Cu2NiZrO4 (space group P2/m, no. 10) | r²SCAN | mean distance from the Zr site to its 6 nearest neighbours: 2.102 Å